{"compound": "LiMnGeF7", "space_group": "P3, trigonal", "method": "a learned potential, harmonic, at constant volume, on a structure that the potential relaxed and DFT didn't", "harmonic vibrational heat capacity at T = 298 K using a machine-learning force field (MLFF) [J/(mol K)]": 200}
{"compound": "B8Se6S9", "space_group": "P6_3/m, hexagonal", "method": "r2SCAN+rVV10, harmonic", "upper edge divided by lower edge of the lowest-frequency gap in the r2SCAN phonon spectrum (set to 1 without a gap)": 1.07, "E_ZPE (r2SCAN) [meV atom⁻¹]": 69.3, "phonon entropy at 298 K calculated with r2SCAN [J/(mol K)]": 610}
{"compound": "CaLa3", "space_group": "Pm-3m", "method": "PBEsol", "coefficient of linear expansion at 300 K averaged over the three principal axes [×10⁻⁶ K⁻¹]": 9.847, "Grüneisen parameter at 300 K": 0.646, "heat capacity at constant pressure (300 K) [J/(mol K)]": 103.04, "entropy at 298.15 K [J/(mol K)]": 210.96}
{"compound": "Li2ZnF4", "space_group": "C2/m, monoclinic", "method": "PBEsol, harmonic, at constant volume", "harmonic C_v(298 K) from PBEsol [J/(mol K)]": 144.9}